{"formula": "Ag2WMg", "sg": "P4/nmm, no. 129", "xc": "PET-MAD, harmonic, at constant volume, on a structure that the potential relaxed and DFT didn't", "harmonic phonon heat capacity at 298 K calculated with a machine-learned potential [J/(mol K)]": 95.2}
{"formula": "ZrScSrN3", "sg": "Imm2, no. 44", "xc": "PET-MAD, harmonic, at constant volume, on a structure that the potential relaxed and DFT didn't", "harmonic phonon heat capacity at 298 K calculated with a machine-learned potential [J/(mol K)]": 119.4}
{"formula": "InRbTe", "sg": "Cmcm, no. 63", "xc": "a learned potential, harmonic, at constant volume, without any electrons' part, on a structure that the potential relaxed and DFT didn't", "harmonic phonon heat capacity at 298 K calculated with a machine-learned potential [J/(mol K)]": 73.5}
{"formula": "HfGdLiO4", "sg": "Pnma, no. 62", "xc": "PET-OMat, harmonic, at constant volume, on a structure that the potential relaxed and DFT didn't", "harmonic phonon heat capacity at 298 K calculated with a machine-learned potential [J/(mol K)]": 137.9}
{"formula": "Sc2Co2GeSi", "sg": "Pmc21", "case": "element: Ge", "xc": "a learned potential, harmonic, at constant volume, on a structure that the potential relaxed and DFT didn't", "harmonic phonon heat capacity at 298 K calculated with a machine-learned potential [J/(mol K)]": 134.4}
{"formula": "RuZnY2O6", "sg": "P2_1/c, no. 14", "xc": "PET-OMat, harmonic, at constant volume, on a structure that the potential relaxed and DFT didn't", "harmonic phonon heat capacity at 298 K calculated with a machine-learned potential [J/(mol K)]": 202}
{"formula": "WNbS5", "sg": "Pm, no. 6", "xc": "PET-MAD, harmonic, at constant volume, on a structure that the potential relaxed and DFT didn't", "harmonic phonon heat capacity at 298 K calculated with a machine-learned potential [J/(mol K)]": 151.2}
{"formula": "NiMg2P2", "sg": "Immm, no. 71", "xc": "PET-MAD, harmonic, at constant volume, on a structure that the potential relaxed and DFT didn't", "harmonic phonon heat capacity at 298 K calculated with a machine-learned potential [J/(mol K)]": 110.5}
{"formula": "SrNi7", "sg": "P-3", "case": "element: Sr", "xc": "a learned potential, harmonic, at constant volume, without any electrons' part, on a structure that the potential relaxed and DFT didn't", "harmonic phonon heat capacity at 298 K calculated with a machine-learned potential [J/(mol K)]": 184.8}
{"formula": "CoRhZrTe6", "sg": "Cm", "xc": "PET-MAD, harmonic, at constant volume, on a structure that the potential relaxed and DFT didn't", "harmonic phonon heat capacity at 298 K calculated with a machine-learned potential [J/(mol K)]": 216.0}
{"formula": "Ru4Mg4Y5", "sg": "I4/m, no. 87", "case": "element: Ru", "xc": "a learned potential, harmonic, at constant volume, without any electrons' part, on a structure that the potential relaxed and DFT didn't", "harmonic phonon heat capacity at 298 K calculated with a machine-learned potential [J/(mol K)]": 307}
{"formula": "Mo8Ta3Sc9Ge4Si12", "sg": "Pm, no. 6", "case": "element: Ge", "xc": "a learned potential, harmonic, at constant volume, on a structure that the potential relaxed and DFT didn't", "harmonic phonon heat capacity at 298 K calculated with a machine-learned potential [J/(mol K)]": 788}